| crystal | symmetry | functional | remark | result |
|---|---|---|---|---|
| Pd5Ag2Se | I4mm | r2SCAN | - | cell volume 259.8 Å³; number of formula units Z 2 |
| In2AlAsP3H3 | Cmc21 | HSEsol | - | cell volume 792.8 Å³; number of formula units Z 4 |
| BiSb2As5Te6 | Pm | SCAN+rVV10 | doubtful: it relaxed to a cell whose proportions differ from the given one's by over 8% | cell volume (Z = 1) 387.4 Å³ |
| Ag2HgGeSe2S2 | C2 | r2SCAN+rVV10 | - | cell volume (Z = 2) 389.3 Å³ |
| CaAg intermetallic | R-3m | PBE | - | cell volume (hexagonal axes, Z = 3) 154.6 Å³ |
| TaVSe5 (tantalum vanadium selenide) | I4mm | PBE | - | cell volume 529.4 Å³; number of formula units Z 2; volume per atom 37.81 Å³ |
| LaMgNF2 | P4/mmm | r2SCAN | - | cell volume (Z = 1) 64.15 Å³ |
| Cs3RbO4 (cesium rubidium oxide) | C2 | LDA | - | cell volume (16 atoms) 372.2 Å³ |
| Ag3SF6 | Cmc21 | r2SCAN+rVV10 | - | cell volume (40 atoms) 578.0 Å³; volume per atom 14.45 Å³ |
| Rb2AgZrOF5 | I4mm | HSE06 | - | cell volume (20 atoms) 372.3 Å³ |
| CuPt4Al5 intermetallic | P4/m | r2SCAN | - | cell volume (Z = 1) 141.3 Å³ |
| Sc3GaO | Pm-3m | r2SCAN | - | cell volume (5 atoms) 81.55 Å³ |
| GeBiSbTe4 | R3m | rVV10 | - | cell volume (hexagonal axes) 702.8 Å³; number of formula units Z 3 |
| Rb2CdF4 (rubidium cadmium fluoride) | I4/mmm | WC | - | cell volume 269.3 Å³; number of formula units Z 2 |
| HfAu2Al intermetallic | Fm-3m | PBEsol | - | cell volume (Z = 4) 278.6 Å³ |
| Cd2Mn2SeTe3 | P3m1 | WC | - | cell volume 195.8 Å³; number of atoms in the cell 8 |
| TlCuSe | P4/nmm | rVV10 | - | cell volume (Z = 2) 141.5 Å³; volume per atom 23.59 Å³ |
| Tl8S2TeSe | P-1 | PBEsol | - | cell volume 369.9 Å³; number of atoms in the cell 12; volume per atom 30.83 Å³ |
| PdCrO2 | R-3m | optB88-vdW | - | cell volume (hexagonal axes, Z = 3) 135.0 Å³ |
| ZrFe4Si2 (zirconium iron silicide) | P42/mnm | PBEsol | - | cell volume (Z = 2) 171.4 Å³ |
| PtNi3Ge2Si2 | Pm | SevenNet-0 (machine-learned potential) | - | cell volume 219.8 Å³; number of atoms in the cell 16 |
| Zr4PtCu intermetallic | P4/mmm | EAM (force field) | - | cell volume (6 atoms) 118.2 Å³ |
| dititanium nitride | R-3m | HISS | - | cell volume (hexagonal axes) 109.5 Å³; number of formula units Z 3 |
| Ba3GeO5 | P-43m | MACE-MPA-0 (machine-learned potential) | - | cell volume (9 atoms) 180.1 Å³ |
| HfPtSi (hafnium platinum silicide) | Pnma | r2SCAN | - | cell volume 192.0 Å³; number of formula units Z 4 |
| C15b Laves phase MgCu4Sn | - | r2SCAN | - | cell volume 341.3 Å³; number of atoms in the cell 24 |
| CsInCl3 (cesium indium chloride) | I4/m | PBEsol | - | cell volume (Z = 20) 3110 Å³; volume per atom 31.10 Å³ |
| Mg4Zn3CdS8 (magnesium zinc cadmium sulfide) | C2 | PET-MAD-S 1.6 (machine-learned potential) | - | cell volume 696.8 Å³; number of formula units Z 2 |
| Sc4GeSe3 | Cmmm | HSE06 | - | cell volume 327.3 Å³; number of formula units Z 2 |
| BaCaF2 | R-3m | LDA | - | cell volume (hexagonal axes) 292.1 Å³; number of atoms in the cell 12 |
| PtHgF6 (platinum mercury fluoride) | R-3 | SevenNet-l3i5+D3(BJ) (machine-learned potential) | - | cell volume (hexagonal axes) 346.4 Å³; number of atoms in the cell 24 |
| Tl2PbPaBr8 (thallium lead protactinium bromide) | P2/m | r2SCAN+rVV10 | - | cell volume 458.3 Å³; number of atoms in the cell 12 |